Calculated properties

| formula | symmetry | system | method | result |
|---|---|---|---|---|
| orthorhombic CeRa₂S₄ | Pbam, #55 | - | r2SCAN+rVV10 | theoretical least direct gap 1.41 eV; theoretical band gap with spin-orbit coupling 1.28 eV |
| orthorhombic MoTiB₂ | Amm2, #38 | - | DFT-r2SCAN | shear modulus 226 GPa; Young's modulus 533 GPa |
| Cd2PbS2Te | P3m1 | - | PET-OMat-S (machine-learned potential) | formation energy -0.47 eV per atom |
| hexagonal VKBr₃ | P6₃/mmc, #194 | - | r2SCAN+U+rVV10 | field gradient Vzz (K) 0.58 ×10²¹ V/m²; field gradient's asymmetry (K) 0.00; quadrupole coupling size (K) 0.848 MHz; highest NQR line (K) 0.424 MHz; field gradient Vzz (V) -0.26 ×10²¹ V/m²; field gradient's asymmetry (V) 0.03 |
| tetragonal PuPa₂CdO₈ | I-4m2, #119 | - | DFT-r2SCAN | energy above hull 0.0 meV/atom; cohesive energy 6.71 eV/atom; density 10.09 g/cm³ |
| C15 Al₂Y | - | elements: metals | DFT-PBEsol | energy of the cheapest swap of two unlike atoms 3.28 eV |
| tetragonal Ga₃Ni₁₂Co | P4/mmm, #123 | - | DFT-r2SCAN | plasma frequency 3.78 eV; rms Fermi velocity 3.31 ×10⁵ m/s; resistivity times mean free path 13.6 ×10⁻¹⁶ Ω m²; lowest plasma frequency 3.08 eV; highest plasma frequency 4.08 eV; resistivity times mean free path along best axis 11.6 ×10⁻¹⁶ Ω m² |
| ScSnF7 | P21/c | - | DFT-r2SCAN | electrons per atom (filled shells, Sc 3d) 0.9; band centre from the valence band top (filled shells, Sc 3d) -2.46 eV; electrons per atom (filled shells, Sn 5s) 0.5; band centre from the valence band top (filled shells, Sn 5s) -5.72 eV; electrons per atom (filled shells, Sn 5p) 0.6; band centre from the valence band top (filled shells, Sn 5p) -3.26 eV |